Simulation summary

r²SCAN run on ordered Mg2Ge0.5Si0.5 (P4/mmm) finished: constant-volume heat capacity at 50 K = 11.1 J/(mol K), constant-volume heat capacity at 100 K = 37.2 J/(mol K), constant-volume heat capacity at 200 K = 60.9 J/(mol K), constant-volume heat capacity at 298 K = 68.1 J/(mol K), constant-volume heat capacity at 600 K = 73.2 J/(mol K), constant-volume heat capacity at 1000 K = 74.1 J/(mol K)
r²SCAN run on MgZrN2 (R-3m) finished: constant-volume heat capacity at 50 K = 6.4 J/(mol K), constant-volume heat capacity at 100 K = 25.2 J/(mol K), constant-volume heat capacity at 200 K = 58.4 J/(mol K), constant-volume heat capacity at 298 K = 76.0 J/(mol K), constant-volume heat capacity at 600 K = 92.8 J/(mol K), constant-volume heat capacity at 1000 K = 97.2 J/(mol K)
r2SCAN+rVV10 run on Mn2VS6 (manganese vanadium sulfide) (C2/m) finished: constant-volume heat capacity at 50 K = 31.5 J/(mol K), constant-volume heat capacity at 100 K = 95.4 J/(mol K), constant-volume heat capacity at 200 K = 171.9 J/(mol K), constant-volume heat capacity at 298 K = 198.0 J/(mol K), constant-volume heat capacity at 600 K = 217.8 J/(mol K), constant-volume heat capacity at 1000 K = 222.3 J/(mol K)
r²SCAN run on Er2(C2O4)(HPO3)2·4H2O (P-1) finished: constant-volume heat capacity at 50 K = 78 J/(mol K), constant-volume heat capacity at 100 K = 186 J/(mol K), constant-volume heat capacity at 200 K = 321 J/(mol K), constant-volume heat capacity at 298 K = 408 J/(mol K), constant-volume heat capacity at 600 K = 549 J/(mol K), constant-volume heat capacity at 1000 K = 630 J/(mol K)